Simulation summary

Q: What does PBEsol give for Sb-doped Cu (dilute limit, +1.5 GPa, 300 °C) (remark: positive pressure is hydrostatic tension)?
A: The relaxation volume per solute atom is 10.9 Å^3 and the hopping attempt frequency is 3.22 THz.

Task: estimate the vdW-DF3-opt2 result for Hg3NbOF5 [Cm].
Answer: cell volume per atom 19.1 Å^3/atom

Q: What does PBEsol give for InGaAlP3 [P3m1] (+1.6% uniaxial strain along [0001]) (remark: without LO-TO splitting)?
A: The highest-frequency Γ mode without LO–TO splitting is 425 cm-1.

Task: estimate the r2SCAN+D4 result for As2O3 [P21212].
Answer: mass per unit volume 3.44 g/cc and formation energy ΔE_cp relative to the most competing phases 46 meV per atom
As measured, As2O3 (phase not stated) has a density of 3.865 g/cm³ (289 K, specific gravity 60/60 F).

Q: What does r2SCAN give for RbGdPt6Be2 [P6/mmm]?
A: The mass per unit volume is 11.31 g/cc, the atomisation energy per atom is 5.32 eV/atom and the total DOS at the Fermi energy is 0.30 per eV per atom.

Q: What does HSE06 give for CuGaCl4 [P-42c]?
A: The calculated VBM–CBM gap is 3.63 eV.

Task: estimate the r2SCAN result for Sr2CaC3S [P21] (no spin).
Answer: mass per unit volume 3.41 g/cc

Q: What does r2SCAN give for LaRh2Si2 [I4/mmm]?
A: The magnetization M is 0.00 μB/atom.

Task: estimate the PBEsol result for HfB2 [P6/mmm] (on the lattice of AlB2).
Answer: DOS near E_F (about ±0.2 eV) 0.088 states/eV per atom, directionally averaged bare plasma frequency 5.022 eV, in-plane Drude plasma frequency 5.132 eV, Drude plasma energy ħω_p along the c axis 4.795 eV, ρ_0λ averaged over transport directions 20.70 10⁻¹⁶ Ω m² and bulk resistivity × MFP, basal plane 19.70 10⁻¹⁶ Ω m²

Q: What does r2SCAN give for rock-salt BaS (-1.5% biaxial strain in the (111) plane)?
A: The directionally averaged hole effective mass (harmonic mean) is 0.626 m_0, the strain energy per atom is 3.660 meV per atom and the average in-plane stress (σ_xx + σ_yy)/2 (tensile > 0) is -1.127 GPa.

Q: What does SevenNet-0 (machine-learned potential) give for ScYO3 [P3m1] (at 10 GPa)?
A: The lowest optical-branch frequency at the BZ center (negative for an imaginary mode) is 155.6 cm-1.

Task: estimate the vdW-DF-cx result for ThTe3 [P21/m].
Answer: calculated difference between the minimum direct gap and the fundamental band gap of the freestanding monolayer 0.16 eV, monolayer ionization potential 5.60 eV, vacuum level difference across the freestanding monolayer 0.00 eV, calculated bulk-to-monolayer band-gap widening 0.26 eV and total magnetic moment per area of an isolated single layer 0 μB per nm²

Q: What does PBE give for CaNi2P2 [I4/mmm]?
A: The cell volume per atom is 14.4 Å^3/atom.

Q: What does r2SCAN+rVV10 give for CeGaI [P-3m1]?
A: The calculated smallest valence-to-conduction band separation at the same k-point is 0.29 eV.

Q: What does derived from a calculation of effective masses (r2SCAN on HSE06's structure, without spin-orbit coupling) give for TlF [Pbcm]?
A: The heavier-to-lighter carrier mean effective mass ratio (r2SCAN) is 6.54.

Task: estimate the r2SCAN result for CrMnAs [P4/nmm].
Answer: ΔE_f -0.25 eV/atom

Task: estimate the PBE result for AlB2-type YB2 [P6/mmm] (+1.5% biaxial strain in the (10-10) plane, other dimensions held).
Answer: DOS near E_F (about ±0.2 eV) 0.329 states/eV per atom and Fermi-surface average of v_F 6.009 10⁵ m/s

Q: What does r2SCAN give for PdPb [Pm-3m]?
A: The magnetization M is 0.00 μB/atom.

Q: What does LDA give for YNiBC [P4/nmm]?
A: The cell volume per atom is 11.5 Å^3/atom.

Task: estimate the r2SCAN result for Mg2SnS4 [I-4].
Answer: electron band mass 0.37 m_0

Task: estimate the r2SCAN result for CaAl2Ga2 [P-3m1].
Answer: ρ_0λ along c 27.65 10⁻¹⁶ Ω m²

Task: estimate the r2SCAN+D3 result for Ca2NH [I41/amd].
Answer: ΔE_f -0.99 eV/atom

Q: What does r2SCAN with spin-orbit coupling give for HgInAlTe4 [I-4]?
A: The r2SCAN overall share of conduction-band-edge spins along a single axis is 50 % and the valley splitting energy at the top of the valence band with the r2SCAN meta-GGA is 0.000 meV.

Task: estimate the r2SCAN result for C54-TiSi2(100) (4.8 Å film).
Answer: vacuum work function 3.90 eV
Experiment gives TiSi2 (Fddd) a work function of 4 eV.